Computed values

LiAg₃TiSe₃S in R3m was studied in PBEsol, where its unit cell volume (hexagonal axes) equals 641.0 Å³ and its number of formula units Z equals 3.

Within r2SCAN+D3(BJ), niobium pentafluoride in P4/n is found to have a unit cell volume of 158.8 Å³ and a number of formula units Z of 2.

Within BEEF-vdW, Co₄Al₃Ge in P4/mmm is found to have a unit cell volume (8 atoms) of 94.70 Å³.

La₂Cd₂Ge in Cmcm was studied in PBEsol, where its unit cell volume (20 atoms) equals 545.0 Å³ and its volume per atom equals 27.25 Å³.

Within SevenNet-l3i5 (machine-learned potential), Cd₅BeSe₆ in P-3m1 is found to have a unit cell volume (Z = 1) of 266.1 Å³.

ScGa2AlN4 in P2/m was studied in LDA, where its unit cell volume (8 atoms) equals 75.02 Å³.

TiTaSi in Fddd was studied in revTPSS, where its unit cell volume (Z = 16) equals 746.4 Å³.

Within PBEsol, Al₃P₂As in Pmn2₁ is found to have a unit cell volume (12 atoms) of 255.0 Å³.

Within SCC-DFTB (tight binding), AgSi₄ in Fmmm is found to have a unit cell volume (20 atoms) of 376.6 Å³.

Ta10MoW in C2/m was studied in BEEF-vdW, where its unit cell volume (24 atoms) equals 429.9 Å³ and its volume per atom equals 17.91 Å³.

Within PET-OMAD-S (machine-learned potential), GaAlAsSb in R3m is found to have a unit cell volume (hexagonal axes) of 307.4 Å³ and a number of formula units Z of 3.

Within SevenNet-l3i5 (machine-learned potential), Mo₃Cr₂ in P4/mmm is found to have a unit cell volume (10 atoms) of 141.4 Å³ and a volume per atom of 14.14 Å³.

MgCd₂Hg₂Se₅ in I-4m2 was studied in HSE06, where its unit cell volume (20 atoms) equals 573.3 Å³.

NaNi₂Ge in P6₃/mmc was studied in r2SCAN, where its unit cell volume equals 142.1 Å³ and its number of atoms in the cell equals 8.

SrAl₂ZrO₆ in R32 was studied in SevenNet-l3i5 (machine-learned potential), where its unit cell volume (hexagonal axes, 30 atoms) equals 313.8 Å³.

Within r2SCAN+rVV10, C₁₅H₁₅NO₆S in P-1 is found to have a unit cell volume (Z = 2) of 730.4 Å³.